Calculated properties

When Ag3ReCl8 (space group C222, no. 21) is calculated with r2SCAN+rVV10, the electronic density of states at the Fermi level N(EF) is 0.36 per eV per atom.

We ran r²SCAN on TaRh6Be5 (space group Immm) and found that its electronic density of states at the Fermi level N(EF) is 0.22 per eV per atom.